Simulation summary

HSE06 predicts that O_i in rubidium molybdenyl iodate (RbMoO3(IO3)) (#33) has a transition level ε(2+/+) measured from the VBM of 1.59 eV, a transition level ε(2+/+) measured down from the CBM of 2.17 eV, a transition level ε(+/0) measured from the VBM of 1.79 eV, a transition level ε(+/0) measured down from the CBM of 1.96 eV, a transition level ε(0/2−) measured from the VBM of 2.39 eV and a transition level ε(0/2−) measured down from the CBM of 1.37 eV.
r2SCAN gives NbAmNaKO5 (#129) a magnetic moment of 0.0 μ_B/atom.
r2SCAN gives Fe2Cu10Sb4S13 (#121) an energy above the hull (EAH) of 71 meV per atom, an E_coh of 3.64 eV/atom, a ρ of 4.96 g/cc and a formation energy per atom including spin-orbit coupling of -0.299 eV/atom.
r2SCAN predicts that NbWMo14 (P4/mmm) has a small-sphere absorption in water over the 400–700 nm range of 9.2 μm²/μm³ and a small-sphere absorption in water over the 700–1350 nm range of 4.3 μm²/μm³.
r2SCAN predicts that PdSr2Si (#38) has a Pd–Si nearest-neighbor distance of 2.42 Å, a Sr–Si nearest-neighbor distance of 3.13 Å and a Sr–Pd nearest-neighbor distance of 3.14 Å.
r2SCAN predicts that TiMg2CeN4 (#31) has an energy separation between the two highest valence bands of 0.01 eV.
RS-DDH gives AlGa3Se2S2 (Pm) a computed electronic band gap of 2.5 eV.
HSE06 predicts that Al_Zn in Zn2CuCa2P3 (#194) has a transition level ε(+/0) measured from the VBM of 0.86 eV and a transition level ε(+/0) measured down from the CBM of 0.02 eV.
r2SCAN predicts that BaGaSi (P-6m2) has an ε_2^inter(3 eV) of 11 and an ε_2^inter(5 eV) of 7.4.
r2SCAN predicts that Ca3Ru2Ge4 (C2/m) has a reflectance (λ = 450 nm) of 47 %, a reflectance (λ = 550 nm) of 43 %, a reflectance (λ = 633 nm) of 45 % and a reflectance (λ = 650 nm) of 46 %.
HSE06 predicts that Rb3NaAu2Bi2 (Pm) has a computed direct band gap of 1.14 eV, a computed band gap including spin-orbit coupling of 0.75 eV and a computed minimum direct band gap with spin-orbit coupling of 1.06 eV.
r2SCAN predicts that InZr6Sc (#187) has an ε_2^inter(3 eV) of 17 and an ε_2^inter(5 eV) of 7.0.
r²SCAN with HSE06 band edges gives V_O in CdAg2O4 (#88) a zero-phonon line for hole capture in charge state 0 of 1.11 eV, an E_rel (h⁺ capture at q = 0) of 0.14 eV, a peak emission energy E_em for hole capture at charge 0 (if radiative) of 0.97 eV and a full width at half maximum of the emission band at 300 K for hole capture at charge 0 of 0.20 eV.
r²SCAN + SOC gives Ag2NaAsO4 (#121) a valence-band spin-splitting energy of 140 meV, a conduction-band spin splitting of 0.00 meV and a spin-splitting coefficient α for conduction electrons of 0.06 eV Å.
r2SCAN predicts that Zn8Co4Zr (#139) has a Fermi-level density of states of 0.50 per eV per atom.
PBEsol predicts that SnPb2Cd2S5 (#160) has a formation energy per atom of -0.5 eV/atom.
r²SCAN+rVV10 gives InCuLa2Se4 (#63) an In 5s-band center vs. VBM (occupied states) of -3.09 eV, an In 5p orbital occupancy per atom of 0.9, a Se 4p orbital occupancy per atom of 4.7 and a Se 4p-band center vs. VBM (occupied states) of -2.64 eV.
r²SCAN shifted to the HSE06 gap gives NpCoPb2O8 (#65) a computed optical absorption onset relative to E_g of 0.02 eV, a photon energy at which the direct absorption coefficient reaches 10 μm⁻¹ of 2.23 eV, a direct contribution to the absorption coefficient at 589 nm of 3.2 per μm and a theoretical maximum power conversion efficiency of a 0.5 μm thick solar cell from direct absorption of 24.0 %.
r2SCAN gives ScLa3O6 (#36) a maximum thickness-shear-mode (TSM) coupling coefficient k² of 1.4 %, a largest effective transverse piezoelectric coefficient of a clamped film of 0.36 C/m² and a maximum thin-film energy harvesting figure of merit of 0.85 GPa.
r²SCAN+rVV10 gives potassium magnesium fluoride (110) on top of tin dioxide (100) a separation work of 1.51 J/m^2, a shortest film–substrate distance of 2.07 Å and an interface dipole of -1.14 eV.
r²SCAN+U gives KV(SO4)2 (C2/m) an energy above the hull (EAH) of 0.0 meV per atom and a ρ of 2.82 g/cc.
r²SCAN shifted to the HSE06 gap + SOC predicts that PbCaBa (#62) has a refractive index along the a axis at 589 nm of 3.64, an index of refraction along b at a wavelength of 589 nm of 3.31 and a refractive index along the c axis at 589 nm of 3.93.
r²SCAN+rVV10 predicts that Ga2GeTe (#122) (evaluated at temperature T = 600 K) has a cubic-to-harmonic force ratio in percent at classical thermal displacements of 25, a percent 4-phonon contribution to τ⁻¹ of heat-carrying phonons of 19 and a coherences' conductivity κ_C as a percentage of total lattice thermal conductivity of 4.
r2SCAN predicts that amorphous 58.7In2O3·28.6SiO2·12.7SnO2 (remark: a learned potential made the glass) has a DC dielectric constant of 15.106.
r²SCAN+rVV10 gives AlZnCuTe3 (#8) a magnetic moment of 0.0 μ_B/atom.
r²SCAN+rVV10 predicts that AuSe2O5 (C2/c) has a mean Au on-site force constant of 218 N/m, a mean Se on-site force constant of 479 N/m and a mean O on-site force constant of 209 N/m.
r²SCAN with HSE06 band edges predicts that V_Ru in RuSi4P4 (#1) (at the defect's most favorable μ limit) has a formation energy (charge +1, Fermi level at VBM) of 2.77 eV, a formation energy (charge 0, Fermi level at VBM) of 2.67 eV, a formation energy (charge -1, Fermi level at VBM) of 4.02 eV and a formation energy (charge -2, Fermi level at VBM) of 5.70 eV.
PBEsol gives ordered Sc0.5Al0.25Ga0.25N (#160) a wavenumber of the lowest-lying optical phonon at the Brillouin zone centre (negative if imaginary) of 116.3 cm⁻¹, an average ε_∞ of 9.054 and a polarization-averaged long-wavelength refractive index of 3.009.
r2SCAN predicts that In7Au3La (#167) has an EFG V_zz (La) of 1.03 ×10²¹ V/m², an EFG asymmetry parameter η at the La site of 0.00, a magnitude of the La quadrupole coupling constant of 5.15 MHz and a highest zero-field quadrupole resonance frequency of the La nuclei of 1.10 MHz.
MS-B86bl gives Al2Hg2Sr (#69) a D(E) averaged from about 0.4 eV below to about 0.4 eV above E_F of 0.372 states/eV per atom.
PBEsol predicts that Pb2Cd4Se3Te3 (Cm) (at 1.5 GPa) has an effective mass of electrons of 0.31 m_e.
HSE06 predicts that Zn2MgSSe2 (#156) has a formation energy per atom of -1.1 eV/atom.